Simulation summary

formula & symmetry & functional & ⟨ħω_LO⟩ [meV] & static dielectric constant used in the polaron calculation \\
\hline
Ba$_{2}$Ca$_{2}$Sb$_{2}$O & I4/mmm & r2SCAN+rVV10 & 25 & 19.7 \\